crystal  space group  functional  remark  net magnetic moment [μB/formula unit]
cubic trichromium silicide  Fm-3m, no. 225  r²SCAN+SOC  doubtful; another spin order may be lower  2.00
trigonal Mn3Nb6O11  P-3m1, no. 164  r2SCAN meta-GGA  -  0.00
tetragonal MgCd4O5  I4/m, no. 87  r2SCAN meta-GGA  -  0.00
FeCoNi4  Pmm2  r²SCAN+rVV10  another spin order may be lower  7.60
Y3ScO6  R3  r2SCAN meta-GGA  -  0.00
MgCrO4  I41/a  r2SCAN meta-GGA  -  0.00
tetragonal Rb2MoF5  P4/mmm, no. 123  r2SCAN meta-GGA  -  0.00
tetragonal Zr6RuOs2  I4/mmm, no. 139  r2SCAN meta-GGA  -  0.00
KLi2F3  Cmc21  r2SCAN meta-GGA  -  0.00
MoAlB MAB phase  -  DFT (PBEsol)  -  0.00
cubic thallium bismuth disulfide  Fd-3m, no. 227  r2SCAN meta-GGA  -  0.00
rhombohedral MoNi2ZnP3  R3m, no. 160  r²SCAN+rVV10  -  0.00